Formula & Space group & Functional & Remark & Result \\
\hline
Ti3SnO8 & P2 & r²SCAN & - & κph,a (300 K, r2SCAN BTE) 8.17 W/m-K; component of the lattice thermal conductivity tensor along b at 300 K (DFT-r2SCAN, BTE) 5.66 W/m-K; c-axis phonon thermal conductivity κph at T = 300 K (Boltzmann transport equation, r²SCAN meta-GGA) 9.54 W/m-K; Λ at κ_cum/κL = 0.5 (r2SCAN phonon BTE, 300 K) 39.8 nm; isotopically pure average lattice thermal conductivity at 300 K (r2SCAN, BTE) 7.85 W/m-K; 4ph scattering rate Γ_4ph normalised by the total rate for heat-carrying modes at 300 K (BTE with r2SCAN force constants) 4.3 % \\
Ba3InAs3 & Pnma & r²SCAN+rVV10 & - & κph,a (300 K, r2SCAN BTE) 0.95 W/m-K; component of the lattice thermal conductivity tensor along b at 300 K (DFT-r2SCAN, BTE) 2.06 W/m-K; c-axis phonon thermal conductivity κph at T = 300 K (Boltzmann transport equation, r²SCAN meta-GGA) 1.02 W/m-K; Λ at κ_cum/κL = 0.5 (r2SCAN phonon BTE, 300 K) 28.7 nm; isotopically pure average lattice thermal conductivity at 300 K (r2SCAN, BTE) 1.35 W/m-K; 4ph scattering rate Γ_4ph normalised by the total rate for heat-carrying modes at 300 K (BTE with r2SCAN force constants) 5.0 % \\
CdAl2SiN4 & Cmc21 & r²SCAN+rVV10 & - & κph,a (300 K, r2SCAN BTE) 51.02 W/m-K; component of the lattice thermal conductivity tensor along b at 300 K (DFT-r2SCAN, BTE) 49.25 W/m-K; c-axis phonon thermal conductivity κph at T = 300 K (Boltzmann transport equation, r²SCAN meta-GGA) 64.70 W/m-K; Λ at κ_cum/κL = 0.5 (r2SCAN phonon BTE, 300 K) 599.4 nm; isotopically pure average lattice thermal conductivity at 300 K (r2SCAN, BTE) 57.17 W/m-K; 4ph scattering rate Γ_4ph normalised by the total rate for heat-carrying modes at 300 K (BTE with r2SCAN force constants) 3.3 % \\
Ti4InAlN2 & P-3m1 & r²SCAN+rVV10 & without scattering by electrons; metallic, and in good metals electrons carry most of the heat; the lattice part leaves out scattering by electrons, so may be too high & κph,a (300 K, r2SCAN BTE) 29.41 W/m-K; component of the lattice thermal conductivity tensor along b at 300 K (DFT-r2SCAN, BTE) 29.41 W/m-K; c-axis phonon thermal conductivity κph at T = 300 K (Boltzmann transport equation, r²SCAN meta-GGA) 6.10 W/m-K; isotopically pure average lattice thermal conductivity at 300 K (r2SCAN, BTE) 22.92 W/m-K; maximum directional lattice thermal conductivity at 300 K from the Boltzmann transport equation with r2SCAN 29.41 W/m-K \\
Sr3Ga4O9 & P-1 & r²SCAN & - & κph,a (300 K, r2SCAN BTE) 1.85 W/m-K; component of the lattice thermal conductivity tensor along b at 300 K (DFT-r2SCAN, BTE) 2.34 W/m-K; c-axis phonon thermal conductivity κph at T = 300 K (Boltzmann transport equation, r²SCAN meta-GGA) 2.22 W/m-K; Λ at κ_cum/κL = 0.5 (r2SCAN phonon BTE, 300 K) 24.2 nm; isotopically pure average lattice thermal conductivity at 300 K (r2SCAN, BTE) 2.12 W/m-K; 4ph scattering rate Γ_4ph normalised by the total rate for heat-carrying modes at 300 K (BTE with r2SCAN force constants) 18.9 % \\
B3 BeS & - & r²SCAN & - & κph,a (300 K, r2SCAN BTE) 149.78 W/m-K; component of the lattice thermal conductivity tensor along b at 300 K (DFT-r2SCAN, BTE) 149.78 W/m-K; c-axis phonon thermal conductivity κph at T = 300 K (Boltzmann transport equation, r²SCAN meta-GGA) 149.78 W/m-K; Λ at κ_cum/κL = 0.5 (r2SCAN phonon BTE, 300 K) 153.5 nm; isotopically pure average lattice thermal conductivity at 300 K (r2SCAN, BTE) 162.37 W/m-K; 4ph scattering rate Γ_4ph normalised by the total rate for heat-carrying modes at 300 K (BTE with r2SCAN force constants) 5.2 % \\
Ce3Pt3Sb4 & I-43d & r²SCAN+rVV10 & - & κph,a (300 K, r2SCAN BTE) 2.51 W/m-K; component of the lattice thermal conductivity tensor along b at 300 K (DFT-r2SCAN, BTE) 2.51 W/m-K; c-axis phonon thermal conductivity κph at T = 300 K (Boltzmann transport equation, r²SCAN meta-GGA) 2.51 W/m-K; Λ at κ_cum/κL = 0.5 (r2SCAN phonon BTE, 300 K) 56.2 nm; isotopically pure average lattice thermal conductivity at 300 K (r2SCAN, BTE) 2.61 W/m-K; 4ph scattering rate Γ_4ph normalised by the total rate for heat-carrying modes at 300 K (BTE with r2SCAN force constants) 4.0 % \\
FeCrTeO6 & P42nm & r²SCAN & without scattering by spins & κph,a (300 K, r2SCAN BTE) 20.32 W/m-K; component of the lattice thermal conductivity tensor along b at 300 K (DFT-r2SCAN, BTE) 20.32 W/m-K; c-axis phonon thermal conductivity κph at T = 300 K (Boltzmann transport equation, r²SCAN meta-GGA) 21.90 W/m-K; isotopically pure average lattice thermal conductivity at 300 K (r2SCAN, BTE) 21.20 W/m-K; maximum directional lattice thermal conductivity at 300 K from the Boltzmann transport equation with r2SCAN 21.90 W/m-K \\
PtGeSe & Pca21 & r²SCAN & - & κph,a (300 K, r2SCAN BTE) 15.62 W/m-K; component of the lattice thermal conductivity tensor along b at 300 K (DFT-r2SCAN, BTE) 12.29 W/m-K; c-axis phonon thermal conductivity κph at T = 300 K (Boltzmann transport equation, r²SCAN meta-GGA) 17.17 W/m-K; Λ at κ_cum/κL = 0.5 (r2SCAN phonon BTE, 300 K) 126.6 nm; isotopically pure average lattice thermal conductivity at 300 K (r2SCAN, BTE) 15.51 W/m-K; 4ph scattering rate Γ_4ph normalised by the total rate for heat-carrying modes at 300 K (BTE with r2SCAN force constants) 2.0 % \\
Al2SbSe4 & P4/nnc & r²SCAN+rVV10 & - & κph,a (300 K, r2SCAN BTE) 2.17 W/m-K; component of the lattice thermal conductivity tensor along b at 300 K (DFT-r2SCAN, BTE) 2.17 W/m-K; c-axis phonon thermal conductivity κph at T = 300 K (Boltzmann transport equation, r²SCAN meta-GGA) 4.33 W/m-K; Λ at κ_cum/κL = 0.5 (r2SCAN phonon BTE, 300 K) 64.3 nm; isotopically pure average lattice thermal conductivity at 300 K (r2SCAN, BTE) 2.94 W/m-K; 4ph scattering rate Γ_4ph normalised by the total rate for heat-carrying modes at 300 K (BTE with r2SCAN force constants) 5.9 % \\
Ag2MgSiSe4 & I-42m & r²SCAN+rVV10 & - & κph,a (300 K, r2SCAN BTE) 0.75 W/m-K; component of the lattice thermal conductivity tensor along b at 300 K (DFT-r2SCAN, BTE) 0.75 W/m-K; c-axis phonon thermal conductivity κph at T = 300 K (Boltzmann transport equation, r²SCAN meta-GGA) 0.46 W/m-K; Λ at κ_cum/κL = 0.5 (r2SCAN phonon BTE, 300 K) 3.5 nm; isotopically pure average lattice thermal conductivity at 300 K (r2SCAN, BTE) 0.66 W/m-K; 4ph scattering rate Γ_4ph normalised by the total rate for heat-carrying modes at 300 K (BTE with r2SCAN force constants) 31.6 % \\
RbLaSe4 & P4/nbm & r²SCAN & - & κph,a (300 K, r2SCAN BTE) 1.67 W/m-K; component of the lattice thermal conductivity tensor along b at 300 K (DFT-r2SCAN, BTE) 1.67 W/m-K; c-axis phonon thermal conductivity κph at T = 300 K (Boltzmann transport equation, r²SCAN meta-GGA) 0.66 W/m-K; Λ at κ_cum/κL = 0.5 (r2SCAN phonon BTE, 300 K) 15.7 nm; isotopically pure average lattice thermal conductivity at 300 K (r2SCAN, BTE) 1.34 W/m-K; 4ph scattering rate Γ_4ph normalised by the total rate for heat-carrying modes at 300 K (BTE with r2SCAN force constants) 9.5 % \\
Rb3MnO3 & P21/c & r²SCAN & without scattering by spins & κph,a (300 K, r2SCAN BTE) 1.00 W/m-K; component of the lattice thermal conductivity tensor along b at 300 K (DFT-r2SCAN, BTE) 0.84 W/m-K; c-axis phonon thermal conductivity κph at T = 300 K (Boltzmann transport equation, r²SCAN meta-GGA) 1.20 W/m-K; isotopically pure average lattice thermal conductivity at 300 K (r2SCAN, BTE) 1.03 W/m-K; maximum directional lattice thermal conductivity at 300 K from the Boltzmann transport equation with r2SCAN 1.32 W/m-K \\
Be2TeS & I-42d & r²SCAN & - & κph,a (300 K, r2SCAN BTE) 30.74 W/m-K; component of the lattice thermal conductivity tensor along b at 300 K (DFT-r2SCAN, BTE) 30.74 W/m-K; c-axis phonon thermal conductivity κph at T = 300 K (Boltzmann transport equation, r²SCAN meta-GGA) 34.61 W/m-K; Λ at κ_cum/κL = 0.5 (r2SCAN phonon BTE, 300 K) 359.7 nm; isotopically pure average lattice thermal conductivity at 300 K (r2SCAN, BTE) 36.94 W/m-K; 4ph scattering rate Γ_4ph normalised by the total rate for heat-carrying modes at 300 K (BTE with r2SCAN force constants) 3.3 % \\
ordered Mg0.25Hg0.5Zn0.25Se & I-4 & r²SCAN+rVV10 & - & κph,a (300 K, r2SCAN BTE) 0.58 W/m-K; component of the lattice thermal conductivity tensor along b at 300 K (DFT-r2SCAN, BTE) 0.58 W/m-K; c-axis phonon thermal conductivity κph at T = 300 K (Boltzmann transport equation, r²SCAN meta-GGA) 0.66 W/m-K; Λ at κ_cum/κL = 0.5 (r2SCAN phonon BTE, 300 K) 7.9 nm; isotopically pure average lattice thermal conductivity at 300 K (r2SCAN, BTE) 0.61 W/m-K; 4ph scattering rate Γ_4ph normalised by the total rate for heat-carrying modes at 300 K (BTE with r2SCAN force constants) 42.0 % \\
CaGeO3 perovskite & Pnma & r²SCAN & - & κph,a (300 K, r2SCAN BTE) 8.86 W/m-K; component of the lattice thermal conductivity tensor along b at 300 K (DFT-r2SCAN, BTE) 9.28 W/m-K; c-axis phonon thermal conductivity κph at T = 300 K (Boltzmann transport equation, r²SCAN meta-GGA) 8.38 W/m-K; Λ at κ_cum/κL = 0.5 (r2SCAN phonon BTE, 300 K) 32.0 nm; isotopically pure average lattice thermal conductivity at 300 K (r2SCAN, BTE) 8.94 W/m-K; 4ph scattering rate Γ_4ph normalised by the total rate for heat-carrying modes at 300 K (BTE with r2SCAN force constants) 6.6 % \\